Task: estimate the DFT (LDA) result for Bi2Te2Se (P21/m).
Answer: unit-cell volume 318.5 Å³ and number of formula units Z 2

Task: estimate the DFT (r2SCAN) result for In2 Nb3 S6 (P$\bar{6}$2m).
Answer: cell volume 255.1 Å³ and number of atoms in the cell 11

Task: estimate the MACE-MPA-0 (machine-learned potential) result for Al1 Fe2 V1 (Fm$\bar{3}$m).
Answer: cell volume 187.7 Å³, number of atoms in the cell 16 and volume per atom 11.73 Å³

Q: What does r²SCAN+rVV10 give for Sr2MgP2 (Cmc21)?
A: The cell volume is 533.0 Å³ and the number of formula units Z is 4.

Task: estimate the DFT-PBEsol result for vacancy-ordered double perovskite cesium tellurium bromide (Fm$\bar{3}$m).
Answer: unit-cell volume (36 atoms) 1286 Å³ and volume per atom 35.71 Å³

Q: What does rVV10 give for Nb1 Pt2 S8 Zr1 (C2/m)?
A: The conventional cell volume (Z = 2) is 490.8 Å³.

Task: estimate the PET-OMat-S (machine-learned potential) result for ZrTaMo2Si4 (Pmm2).
Answer: unit cell volume (8 atoms) 127.3 Å³ and volume per atom 15.91 Å³

Task: estimate the DFT (r2SCAN) result for Gd1 In1 Ir1 (P$\bar{6}$2m).
Answer: conventional cell volume (9 atoms) 194.1 Å³

Q: What does GFN1-xTB (tight binding) give for wurtzite indium arsenide?
A: The cell volume is 112.4 Å³ and the number of atoms in the cell is 4.

Task: estimate the DFT (LDA) result for Hg4 S2 Se1 Te1 (Pmm2).
Answer: unit cell volume 221.8 Å³ and number of formula units Z 1

Q: What does DFT (r2SCAN) give for B2 SmCd?
A: The unit cell volume (Z = 1) is 54.54 Å³.

Task: estimate the DFT (r2SCAN) result for Al2 Ru3 Te1 (P4/nmm).
Answer: volume of the conventional unit cell (12 atoms) 211.2 Å³ and volume per atom 17.60 Å³

Task: estimate the DFT (r2SCAN) result for YRe2SiC (Pnma).
Answer: unit cell volume 312.0 Å³, number of atoms in the cell 20 and volume per atom 15.60 Å³

Q: What does r²SCAN+rVV10 give for Al1 Sb2 Zr2 (P2$_1$)?
A: The cell volume (60 atoms) is 1295 Å³.

Q: What does r²SCAN+SOC give for Ag2ZnSnTe4 (I-4)?
A: The unit cell volume (Z = 2) is 515.6 Å³.

Task: estimate the DFT-PBEsol result for B5 P4 Sb1 (Imm2).
Answer: unit-cell volume 252.3 Å³, number of atoms in the cell 20 and volume per atom 12.62 Å³

Q: What does r²SCAN+rVV10 give for PtSb2Te5 (R-3m)?
A: The unit cell volume (hexagonal axes) is 723.8 Å³, the number of formula units Z is 3 and the volume per atom is 30.16 Å³.

Task: estimate the DFT (r2SCAN) result for La2 O5 Sr1 (P6$_3$/mmc).
Answer: unit cell volume 260.8 Å³ and number of formula units Z 2

Task: estimate the GAM result for In1 Sb1 Te2 (C2/m).
Answer: conventional cell volume 295.9 Å³ and number of formula units Z 2

Q: What does DFT-PBEsol give for V3Sb (Cmcm)?
A: The volume of the conventional unit cell is 236.8 Å³ and the number of formula units Z is 4.

Task: estimate the mBEEF result for ordered FeSn$_{0.5}$Ge$_{0.5}$ (Fm$\bar{3}$m).
Answer: unit-cell volume 210.4 Å³ and number of atoms in the cell 16

Task: estimate the DFT (r2SCAN) result for Al1 Cu4 Sn1 (F$\bar{4}$3m).
Answer: unit cell volume 334.0 Å³ and number of atoms in the cell 24

Task: estimate the DFT-PBEsol result for Zr5Al2Ge3 (R-3m).
Answer: volume of the conventional unit cell (hexagonal axes, Z = 3) 623.0 Å³

Q: What does r²SCAN+rVV10 give for vanadium tetrafluoride (P2$_1$/c)?
A: The volume of the conventional unit cell is 120.5 Å³, the number of formula units Z is 2 and the volume per atom is 12.05 Å³.

Task: estimate the PBE+D3(BJ) result for TaW2HfSe8 (P-6m2).
Answer: cell volume V (12 atoms) 254.5 Å³ and volume per atom 21.21 Å³

Q: What does HISS give for WC-type ZrS (P-6m2)?
A: The volume of the conventional unit cell (2 atoms) is 35.03 Å³.

Q: What does PET-OMat-S (machine-learned potential) give for C1 N4 Ta3 Zr2 (P3m1)?
A: The conventional cell volume (Z = 1) is 116.2 Å³ and the volume per atom is 11.62 Å³.

Task: estimate the rMS-RPBEl result for MgPtPdAu (Pmmm).
Answer: cell volume V (4 atoms) 62.58 Å³

Q: What does DFT (r2SCAN) give for Al3 Bi2 C5 Cd1 Zr4 (P$\bar{6}$m2)?
A: The cell volume (15 atoms) is 248.4 Å³.

Task: estimate the hybrid DFT (HSE06) result for Ir1 Na1 Te2 (P6$_3$/mmc).
Answer: unit cell volume 207.8 Å³ and number of formula units Z 2

Q: What does r²SCAN+rVV10 give for Li4 Si3 Zn5 (Pmm2)?
A: The unit-cell volume is 174.6 Å³ and the number of atoms in the cell is 12.

Q: What does DFT-PBEsol give for As1 Cl4 F1 Fr2 O1 (I4mm)?
A: The volume of the conventional unit cell (Z = 2) is 512.7 Å³.